First-principles data

At the DFT (PBEsol) level, Nb2VSe4 (C2/m) (remark: not the ground state) shows a unit cell volume (14 atoms) of 263.5 Å³.
According to GAM, CaF4Mg (I4_1md) has a unit cell volume (Z = 4) of 330.9 Å³.
According to DFT (r2SCAN), Lu2Si2S7 (C2/m) has a unit cell volume of 519.6 Å³ and a number of formula units Z of 2.
At the PET-OMat-S (machine-learned potential) level, Zr3S (I-4) shows a unit cell volume of 623.2 Å³, a number of formula units Z of 8 and a volume per atom of 19.47 Å³.
At the DFT (r2SCAN) level, Co2GaY2 (Cmmm) (remark: doubtful) shows a unit cell volume of 194.4 Å³ and a number of formula units Z of 2.
According to hybrid DFT (HSE06), GaRh2Ti (I4/mmm) has a unit cell volume of 111.3 Å³, a number of atoms in the cell of 8 and a volume per atom of 13.92 Å³.
At the DFT (PBE) level, Ge2HfO8Zr (C222) shows a unit cell volume of 305.3 Å³ and a number of formula units Z of 2.
According to PET-OMat-S (machine-learned potential), K2NiO2 (I4/mmm) has a unit cell volume (Z = 2) of 205.8 Å³.
At the DFT (r2SCAN) level, CuV4O10 (C2) shows a unit cell volume (Z = 2) of 369.9 Å³.
According to PET-OMat-S (machine-learned potential), ordered CaMg0.5Hg0.5NI (Cmm2) has a unit cell volume (16 atoms) of 431.1 Å³.
According to TM, AgB2Ba2S6 (C2/m) has a unit cell volume of 495.9 Å³ and a number of formula units Z of 2.
At the SevenNet-l3i5 (machine-learned potential) level, Yb2PdPtSb2 (P-4m2) shows a unit cell volume of 145.5 Å³ and a number of formula units Z of 1.
At the DFT (LDA) level, CGe (P6_3/mmc) shows a unit cell volume of 62.03 Å³, a number of formula units Z of 2 and a volume per atom of 15.51 Å³.
At the SevenNet-l3i5 (machine-learned potential) level, AlZnZr2 (P4/mmm) (remark: doubtful: it relaxed to a cell whose proportions differ from the given one's by over 8%) shows a unit cell volume (4 atoms) of 75.53 Å³.
According to r2SCAN+rVV10, Cl3CsMg (P6_3/mmc) has a unit cell volume (10 atoms) of 274.0 Å³.
At the MACE-MPA-0 (machine-learned potential) level, Cr2Ti2HfZrN6 (C2) shows a unit cell volume of 242.5 Å³, a number of formula units Z of 2 and a volume per atom of 10.11 Å³.